DFT results

- monolayer WSi2N4 on Bi(0001): r2SCAN+rVV10 with HSE06 band edges (remark: this method failed a lab check: a barrier's change between two contacts, against spectra) n-SBH 0.823 eV, p-SBH 1.871 eV
- Sc₃FeC₄ on an AlGaN₂(101̄0) substrate: r2SCAN with HSE06 band edges (remark: this method failed its lab check) n-SBH 1.88 eV, p-SBH 2.30 eV